| Compound | Space group | Theory | Result |
|---|---|---|---|
| AlB4Mg | No. 191 | DFT (PBEsol) | cell volume V (Z = 1) 53.26 Å³; volume per atom 8.877 Å³ |
| HfTa2C | Amm2 | SevenNet-l3i5 (machine-learned potential) | cell volume V (Z = 2) 129.8 Å³; volume per atom 16.23 Å³ |
| CuNi14Ti | No. 123 | r2SCAN meta-GGA | cell volume V 173.0 Å³; number of formula units Z 1 |
| LaCuSb | P63/mmc | optB88-vdW | cell volume V 149.4 Å³; number of atoms in the cell 6; volume per atom 24.90 Å³ |